DFT results

Q: What does DFT (r2SCAN) give for Ga₃AuMg₂ (space group R3̄m)?
A: The width of the spectral range with hyperbolic behavior is 0.00 eV, the CIELAB chroma is 0.00, the CIELAB lightness is 91, the color coordinate a* is 0.00, the CIE 1976 colour parameter b* is 0.00 and the minimum plasma frequency over polarization directions is 7.80 eV.

Q: What does DFT (r2SCAN) give for Hg₂SrNa (space group P4/nmm)?
A: The width of the spectral range with hyperbolic behavior is 0.00 eV, the CIELAB chroma is 17, the CIELAB lightness is 82, the color coordinate a* is 8, the CIE 1976 colour parameter b* is 16 and the minimum plasma frequency over polarization directions is 3.67 eV.

Q: What does DFT (r2SCAN) give for MgBa₂Ge₂ (space group P4/mbm)?
A: The width of the spectral range with hyperbolic behavior is 0.00 eV, the CIELAB chroma is 6, the CIELAB lightness is 72, the color coordinate a* is -5, the CIE 1976 colour parameter b* is -2 and the minimum plasma frequency over polarization directions is 1.42 eV.

Task: estimate the DFT (r2SCAN) result for CrThB₄ (space group Pbam).
Answer: width of the spectral range with hyperbolic behavior 0.00 eV, CIELAB chroma 3, CIELAB lightness 72, color coordinate a* -1, CIE 1976 colour parameter b* 3 and minimum plasma frequency over polarization directions 1.72 eV

Q: What does DFT (r2SCAN) give for NiAs-type PtSn (space group P63/mmc)?
A: The width of the spectral range with hyperbolic behavior is 0.37 eV, the CIELAB chroma is 3, the CIELAB lightness is 80, the color coordinate a* is 3, the CIE 1976 colour parameter b* is -1 and the minimum plasma frequency over polarization directions is 5.89 eV.

Q: What does DFT (r2SCAN) give for Ca5Ga3 (space group I4/mcm)?
A: The width of the spectral range with hyperbolic behavior is 0.00 eV, the CIELAB chroma is 5, the CIELAB lightness is 82, the color coordinate a* is -5, the CIE 1976 colour parameter b* is -3 and the minimum plasma frequency over polarization directions is 2.27 eV.

Q: What does DFT (r2SCAN) give for PbTlSr (space group P6₃/mmc)?
A: The width of the spectral range with hyperbolic behavior is 0.00 eV, the CIELAB chroma is 1, the CIELAB lightness is 86, the color coordinate a* is 1, the CIE 1976 colour parameter b* is 1 and the minimum plasma frequency over polarization directions is 4.61 eV.

Task: estimate the DFT (r2SCAN) result for TlMg₃Sr (space group P4/nmm).
Answer: width of the spectral range with hyperbolic behavior 0.09 eV, CIELAB chroma 3, CIELAB lightness 85, color coordinate a* 1, CIE 1976 colour parameter b* -3 and minimum plasma frequency over polarization directions 1.53 eV

Task: estimate the DFT (r2SCAN) result for Zn₃AgMg₂ (space group P6₃/mmc).
Answer: width of the spectral range with hyperbolic behavior 0.00 eV, CIELAB chroma 1, CIELAB lightness 90, color coordinate a* 1, CIE 1976 colour parameter b* 0.00 and minimum plasma frequency over polarization directions 5.98 eV

Q: What does DFT (r2SCAN) give for NbPbS₂ (space group P6₃/mmc)?
A: The width of the spectral range with hyperbolic behavior is 0.38 eV, the CIELAB chroma is 3, the CIELAB lightness is 69, the color coordinate a* is -1, the CIE 1976 colour parameter b* is -3 and the minimum plasma frequency over polarization directions is 2.61 eV.

Task: estimate the DFT (r2SCAN) result for Zn₂Cu₄Pt (space group Immm).
Answer: width of the spectral range with hyperbolic behavior 0.00 eV, CIELAB chroma 8, CIELAB lightness 85, color coordinate a* 1, CIE 1976 colour parameter b* 8 and minimum plasma frequency over polarization directions 7.17 eV

Q: What does r²SCAN+rVV10 give for BiZr₂ (space group I4/mmm)?
A: The width of the spectral range with hyperbolic behavior is 0.00 eV, the CIELAB chroma is 6, the CIELAB lightness is 73, the color coordinate a* is 3, the CIE 1976 colour parameter b* is 5 and the minimum plasma frequency over polarization directions is 2.43 eV.

Q: What does r²SCAN+rVV10 give for Pb₂Pt₃Se₂ (space group Pmmn)?
A: The width of the spectral range with hyperbolic behavior is 0.00 eV, the CIELAB chroma is 2, the CIELAB lightness is 76, the color coordinate a* is -2, the CIE 1976 colour parameter b* is 1 and the minimum plasma frequency over polarization directions is 2.33 eV.